BiBr3 in P21/c (-1% uniaxial strain along [010]) was studied in vdW-DF2, where its strain energy equals 0.216 meV/atom and its σ (uniaxial, tension positive) equals -0.192 GPa.
Ni₂CoGaO₆ in No. 146 ((0001)-plane biaxial strain: +3%) was studied in MACE-MPA-0 (machine-learned potential), where its strain energy equals 15.19 meV/atom and its average in-plane stress (σxx + σyy)/2 (tensile > 0) equals 8.026 GPa.